Calculated properties

r2SCANh run on NaLaFe6Pt2Sb24 [No. 148] finished: cell volume (hexagonal axes, Z = 3) = 2307 Å³
HSE06 run on K2PdS2 [No. 71] finished: volume of the unit cell (10 atoms) = 243.9 Å³, volume per atom = 24.39 Å³
PET-OMat-S (machine-learned potential) run on Y2SSe2 [No. 71] finished: unit cell volume = 281.5 Å³, number of formula units Z = 2
PET-OMAD-S (machine-learned potential) run on GaRh3 [I4/mmm] finished: conventional cell volume (Z = 2) = 108.1 Å³